DFT results

compound & space group & system & functional & result & measured \\
\hline
Mn$_{3}$Ni$_{2}$Pt$_{3}$ & Immm & - & DFT (r2SCAN) & intraband plasma frequency 2.98 eV; root mean square (RMS) electron velocity on the Fermi surface 3.81 ×10⁵ m/s; bulk resistivity × electron mean free path 22.8 ×10⁻¹⁶ Ω m²; smallest intraband plasma frequency 1.92 eV; ω$_{p}$,max 3.75 eV; ρλ product along the best axis 14.7 ×10⁻¹⁶ Ω m² & - \\
Cs$_{2}$MnSnS$_{4}$ & Fddd & - & r²SCAN+rVV10 & θ$_{CW}$ -15 K & - \\
CdI2-type TiCl2 & P-3m1 & - & PET-OMATPES (a learned potential that was trained on r²SCAN), at its own relaxed structure and not DFT's & E$_{f}$ -1.74 eV per atom & formation enthalpy -513.8 kJ/mol (298 K) \\
Y4GeO8 & Pnma & Mg on Y's site, site 8d at 0.1 0.01 0.53 & r²SCAN with HSE06 band edges & no. of unpaired e⁻ (charge +2) 1; no. of unpaired e⁻ (charge +1) 0.00; no. of unpaired e⁻ (charge -1) 0.00 & - \\
potassium hexachloroplatinate (110) covered by aluminum phosphide (110) & - & - & r²SCAN+rVV10 with HSE06 band edges & VBM of the film relative to the substrate 0.92 eV; CBM of the film relative to the substrate 0.26 eV & - \\
MgCdSi2P4 & I-4 & Cd vacancy, in the growth that favours it most & r²SCAN with HSE06 band edges & defect formation energy of the -1 charge state for E$_{F}$ at the valence band edge 3.24 eV; defect formation energy of the -2 charge state for E$_{F}$ at the valence band edge 4.20 eV & - \\
xenotime YPO4 & I41/amd & (100) surface, ending in O over YPO2, from the bulk band edges & DFT (r2SCAN) & surface EA 1.35 eV & - \\
Al$_{2}$GeSe & P$\bar{4}$m2 & temperature: 300 & DFT (r2SCAN) & lattice thermal conductivity κ$_{L}$ in the c direction at room temperature from the phonon BTE with the r2SCAN functional 21.35 W/(m K) & - \\